Simulation summary

With r2SCAN, we obtain for Ti5Ni4P4 (I4/m, #87) an electrons per atom (filled shells, Ti 3d) of 3.1, a band centre from the Fermi level (filled shells, Ti 3d) of -2.09 eV, an electrons per atom (filled shells, Ni 3d) of 8.9, a band centre from the Fermi level (filled shells, Ni 3d) of -2.39 eV, an electrons per atom (filled shells, P 3p) of 3.9 and a band centre from the Fermi level (filled shells, P 3p) of -4.96 eV.
Calculations on Bi3InSe6 (P2_1/m, #11) with r2SCAN+rVV10 yield a net moment of 0.00 μB per atom.
Calculations on EuCdB5O10 (P2_1/c, #14) with r2SCAN yield a mean Bader basin volume (Eu) of 15.0 Å³, a mean Bader basin volume (Cd) of 13.9 Å³, a mean Bader basin volume (B) of 1.3 Å³ and a mean Bader basin volume (O) of 12.7 Å³.
With r2SCAN+SOC, we obtain for RaGa2Br8 (C2/m, #12) a valence spin splitting of 0.00 meV, a valence spin splitting coefficient α of 0.00 eV Å, a conduction spin splitting of 0.00 meV and a conduction spin splitting coefficient α of 0.00 eV Å.